DFT results

Ba4Rh3O10 (space group #14); HSE06; largest sphere-integrated Rh moment magnitude 0.57 μB; largest sphere-integrated O moment magnitude 0.15 μB
Cr5O9 (space group #2); HSE06; largest sphere-integrated Cr moment magnitude 2.22 μB; largest sphere-integrated O moment magnitude 0.26 μB
Cs2VCl5F (space group #107); HSE06; largest sphere-integrated V moment magnitude 0.76 μB
NaNiTc2O8 (space group #12); HSE06; largest sphere-integrated Ni moment magnitude 1.66 μB; largest sphere-integrated Tc moment magnitude 0.20 μB